First-principles data

Calculations on a film of Pt(111) on Bi2Te2S(0001) with r²SCAN+rVV10 yield a shortest distance across of 2.54 Å.